Calculated properties

cubic BeC2N2 (P-43m, No. 215) was studied in DFT (r2SCAN), where its density equals 1.34 g/cm³, its energy above competing phases equals 342 meV/atom and its cohesive energy equals 5.86 eV/atom.

rhombohedral OsPa2V3 (R-3m, No. 166) was studied in DFT (r2SCAN), where its density equals 12.84 g/cm³, its energy above competing phases equals 140 meV/atom, its cohesive energy equals 5.95 eV/atom and its states at Fermi level equals 1.65 per eV per atom.

Within r2SCAN+D3, triclinic Cl4OSb (P1, No. 1) is found to have a density of 3.03 g/cm³.

Within DFT (r2SCAN), cubic NSc3Zn (Pm-3m, No. 221) is found to have a density of 4.21 g/cm³, a cohesive energy of 4.77 eV/atom and a states at Fermi level of 0.23 per eV per atom.

hexagonal Cs2F6FeNa (R-3m, No. 166) was studied in r2SCAN+U, where its density equals 4.43 g/cm³ and its energy above competing phases equals -36 meV/atom.

Within DFT (r2SCAN), CaRhH2 (P4/mmm) is found to have a density of 5.27 g/cm³, an energy above competing phases of 10 meV/atom and a states at Fermi level of 0.22 per eV per atom.

Within BEEF-vdW, rhombohedral CI2LaY (R3m, No. 160) is found to have a density of 5.29 g/cm³.

Within r2SCAN+rVV10, hexagonal Cl3CsMo (P-6m2, No. 187) is found to have a density of 4.22 g/cm³ and a cohesive energy of 3.62 eV/atom.

Within DFT (r2SCAN), monoclinic B6CdO10 (C2, No. 5) is found to have a density of 3.20 g/cm³ and a cohesive energy of 6.31 eV/atom.

Within r2SCAN+rVV10, tetragonal SSbU (I4/mmm, No. 139) is found to have a density of 8.88 g/cm³, an energy above competing phases of 23 meV/atom, a cohesive energy of 5.22 eV/atom and a states at Fermi level of 0.48 per eV per atom.

orthorhombic RuTa2W5 (Fmmm, No. 69) was studied in DFT (PBE), where its density equals 17.61 g/cm³, its energy above competing phases equals 63 meV/atom, its cohesive energy equals 8.20 eV/atom and its states at Fermi level equals 0.63 per eV per atom.

Within DFT (r2SCAN), distorted infinite-layer CaFeO2 is found to have a density of 4.26 g/cm³, an energy above competing phases of 75 meV/atom and a cohesive energy of 5.39 eV/atom.

Within r2SCAN+rVV10, Ca2AuSb (Fm-3m) (no spin) is found to have a density of 6.42 g/cm³ and a cohesive energy of 3.77 eV/atom.

monoclinic Cl6Cs2KSc (P21/c, No. 14) (spin-restricted) was studied in r2SCAN+rVV10, where its density equals 2.96 g/cm³ and its cohesive energy equals 3.94 eV/atom.

Within r2SCAN+rVV10, trigonal AsN2Th2 (P-3m1, No. 164) is found to have a density of 9.16 g/cm³, an energy above competing phases of 47 meV/atom, a cohesive energy of 6.80 eV/atom and a states at Fermi level of 0.54 per eV per atom.

Ca3SnGe2Te6 (Pm) was studied in r2SCAN+rVV10, where its density equals 5.13 g/cm³, its energy above competing phases equals 36 meV/atom and its cohesive energy equals 3.77 eV/atom.